Ca2O2Cl3 (C2/m), -3% uniaxial strain along [100]; DFT-HSE06; lowest optical-branch frequency at the BZ center (negative for an imaginary mode): 87.78 cm⁻¹
orthorhombic RbAuPo (Pmma, no. 51); r²SCAN+rVV10; shear modulus μ: 10 GPa; elastic modulus: 25 GPa
tetragonal PtGaAgZn (P4mm, no. 99); AM05; formation energy per atom: -0.15 eV/atom
zircon-type LuVO4 (I41/amd), neutral V vacancy, V-rich; DFT-r2SCAN; formation energy before geometry optimization: 17.17 eV
Sr2Pd4Sn3Si (P-4m2); DFT-r2SCAN; D(EF) with spin-orbit interaction: 0.45 per eV per atom
tetragonal Ti5MoBi2 (I4/mmm, no. 139); DFT-r2SCAN; intensity reflection coefficient at 450 nm: 53 %; intensity reflection coefficient at 550 nm: 55 %; intensity reflection coefficient at 633 nm: 54 %; intensity reflection coefficient at 650 nm: 54 %
monoclinic Ag4HClBr2 (P2/m, no. 10); SevenNet-0 (machine-learned potential); lowest optical-branch frequency at the BZ center (negative for an imaginary mode): -52.11 cm⁻¹
tetragonal Mo2MnSnN (P4/mmm, no. 123); DFT-r2SCAN; magnetic moment on the molybdenum atom: -0.37 μ_B; magnetic moment on the manganese atom: 2.87 μ_B; magnetic moment on the tin atom: -0.05 μ_B; magnetic moment on the nitrogen atom: -0.06 μ_B